DFT results

With r2SCAN+rVV10, we obtain for Na3PuSb2Te6 (C2/m) an effective density of states at the valence band edge at room temperature of 3.5e+19 cm⁻³, a VB1–VB2 splitting in the spin channel of the VBM of 0.11 eV and an E<sub>VBM</sub> − E<sub>VBM</sub>(opposite spin) of 0.20 eV.
With r²SCAN, we obtain for LiEu<sub>4</sub>(CN<sub>2</sub>)<sub>3</sub>I<sub>3</sub> (P6<sub>3</sub>/mmc) an effective density of states at the valence band edge at room temperature of 1.5e+21 cm⁻³, a VB1–VB2 splitting in the spin channel of the VBM of 0.00 eV and an E<sub>VBM</sub> − E<sub>VBM</sub>(opposite spin) of 2.91 eV.